First-principles data

| compound | symmetry | case | functional | remark | result |
|---|---|---|---|---|---|
| tetragonal SnScMg2 | P4/mmm, #123 | +1.2% isotropic strain within the (001) plane | HSE | without LO-TO splitting | highest zone-center phonon 269 cm-1 |
| orthorhombic Bi2InSr2 | Cmc2_1, #36 | - | r²SCAN+rVV10 | - | resistivity times mean free path along worst axis 373 ×10⁻¹⁶ Ω m² |
| tetragonal Sn2Co | I4/mcm, #140 | +3% strain along [100], no Poisson relaxation | DFT-LDA | - | density of states within about 0.2 eV of the Fermi level 0.554 states/eV per atom |
| hexagonal BiPb | P-6m2, #187 | - | r²SCAN | - | bulk modulus 49 GPa |
| Rb2Sn2PBi | P3m1 | - | SevenNet-l3i5 (machine-learned potential) | - | formation energy -0.3 eV/atom |
| tetragonal YGdNa2O4 | I-4m2, #119 | - | r²SCAN shifted to the HSE06 gap | - | refractive index at 589 nm (across c) 1.86; refractive index at 589 nm (along c) 1.90 |
| rhombohedral Ni9Y2La(10-11) | R-3m, #166 | outermost layer a half layer of La, subsurface Ni | r²SCAN | - | surface energy 1.7 J/m2 |
| monoclinic CrScSr2O6 | C2/m, #12 | - | r²SCAN+U | - | energy above hull 60 meV/atom; density 5.07 g/cm³ |